A neutral iodine antisite on the lead site (I<sub>Pb</sub>) (site 2 of 3) in Pb<sub>3</sub>TeO<sub>4</sub>I<sub>2</sub> (space group C2, No. 5) (cell size N<sub>atoms</sub> = 30) was studied in r2SCAN+rVV10, where its total magnetic moment per cell equals 1 μ_B and its largest local magnetic moment (spin contribution) equals 0.310 μ_B.